Computed values

VTiCa$_2$O$_6$ (space group C2/m) by r²SCAN+U -> elastic shear modulus 93.4 GPa, E 241 GPa, Poisson's ratio 0.29, density 4.15 g/cm3, bulk modulus B 190 GPa, universal elastic anisotropy index 0.39
W2Te3Se (space group Pm) by r²SCAN+rVV10 (remark: metallic, and in good metals electrons carry most of the heat) -> Pugh's ratio B/G 1.75, longitudinal acoustic velocity 2.85 km s⁻¹, shear sound velocity 1.62 km s⁻¹, mean sound speed 1.80 km s⁻¹, Debye temperature T$_D$ 182 K, minimum phonon thermal conductivity 0.39 W/m-K
GaGeSe (space group P63mc) by HSE06 with spin-orbit coupling where it matters, at 300 K -> electron density-of-states effective mass (HSE06) 0.12 m_0
Mn$_2$CrNb$_3$ (space group P4/mmm) by r2SCAN -> magnetic moment per atom 0.1 Bohr magnetons per atom
NiCoTiHf (space group F$\bar{4}$3m) by r2SCAN -> shortest Hf–Co bond length 2.67 Å, shortest Hf–Ni bond length 2.67 Å, shortest Ti–Co bond length 2.67 Å
Pt5AuZn4 (space group P4/mmm) by r2SCAN -> volume per atom 15 Å³ per atom
Ba2BiInSe5 (space group Cmc21), Se vacancy, site 4a at 0 0.5 0.91, in the growth that favours it most by r²SCAN+rVV10 with HSE06 band edges (remark: further charges may be stable) -> E$_f$(q = +2, E$_F$ = E$_{VBM}$) -0.36 eV, E$_f$(q = +1, E$_F$ = E$_{VBM}$) 0.73 eV, E$_f$(q = 0, E$_F$ = E$_{VBM}$) 1.31 eV
In$_3$Ba$_{12}$O$_4$ (space group Im$\bar{3}$) by r²SCAN+rVV10 -> main component V$_{zz}$ of the EFG tensor at Ba -13.9 ×10²¹ V/m², barium electric field gradient (EFG) asymmetry parameter 0.66, unsigned quadrupole coupling constant (QCC) of Ba 79.5 MHz, frequency of the uppermost Ba NQR line 42.6 MHz, main component V$_{zz}$ of the EFG tensor at In 2.65 ×10²¹ V/m², indium electric field gradient (EFG) asymmetry parameter 0.60